Computed values

Within HISS, AsGa2In2P3 (R3m, rhombohedral) is found to have a theoretical E_g (direct) of 1.538 eV.

Cl6K2Pu (P-1, triclinic) was studied in r²SCAN+rVV10, where its nearest-neighbour bond length d(Pu–Cl) equals 2.59 Å and its nearest-neighbour bond length d(K–Cl) equals 3.14 Å.

Within DFT (r2SCAN), the (10-12) surface of B4Re3 (P-3m1, trigonal) is found to have a specific surface energy of 3.62 J m-2.

HgRhYZn3 (R3m, rhombohedral) was studied in DFT (r2SCAN), where its crystallographic density D_x equals 9.67 g/cm^3, its energy relative to competing phases equals 9 meV/atom, its atomisation energy per atom equals 2.89 eV/atom and its density of states at the Fermi level equals 0.03 per eV per atom.

La2O4 (C2/m, monoclinic) was studied in DFT (r2SCAN) (remark: without LO-TO splitting), where its top zone-centre optical mode equals 870 cm^-1.

A random alloy of ZnSn0.25Si0.75P2 (I-42d) was studied in DFT (r2SCAN), where its mean nearest-neighbour Sn–P distance equals 2.49 Å and its mean nearest-neighbour Si–P distance equals 2.27 Å.

Within r²SCAN+rVV10, AuBaSe3Y (Cmcm, orthorhombic) is found to have a formation energy per atom of -1.75 eV/atom.

Within hybrid DFT (HSE06), Si substituting for Ga in luzonite-type In0.25Ga0.75N (remark: further charges may be stable) is found to have a (+1/0) defect level above the top of the valence band of 2.13 eV and a (+1/0) defect level below the bottom of the conduction band of 0.02 eV.